First-principles data

- Sn3S2Se (Immm): PET-OMat-S (machine-learned potential) unit cell volume 310.8 Å³, number of atoms in the cell 12, volume per atom 25.90 Å³
- C15 Co₂Ta (Fd3̄m): PBE unit cell volume 305.2 Å³, number of atoms in the cell 24
- B2NAs (P-6m2): r²SCAN+rVV10 unit cell volume 58.21 Å³, number of formula units Z 1
- ZnSc₃C (Pm3̄m): LDA unit cell volume (Z = 1) 85.55 Å³, volume per atom 17.11 Å³
- ZrHfGe₂O₈ (I4̄): PBEsol unit cell volume 247.2 Å³, number of atoms in the cell 24, volume per atom 10.30 Å³
- AlO(OH) (Pmn21): MS2 unit cell volume (8 atoms) 56.96 Å³, volume per atom 7.120 Å³
- ScLi₃As₂ (P3̄m1): HSE06 unit cell volume 95.13 Å³, number of formula units Z 1
- AgCs₈ (I4/m): r2SCAN unit cell volume (Z = 2) 1839 Å³, volume per atom 102.2 Å³
- Pt₂B (P6₃/mmc): PBE unit cell volume 78.00 Å³, number of formula units Z 2
- Cu2MoO4 (I-43d): r²SCAN+U unit cell volume (Z = 12) 1671 Å³
- LiNaTeF₆ (P312): SevenNet-l3i5 (machine-learned potential) unit cell volume (9 atoms) 126.9 Å³
- Au2CdHfSe2Te2 (Fmm2): MACE-MPA-0 (machine-learned potential) unit cell volume (Z = 4) 990.8 Å³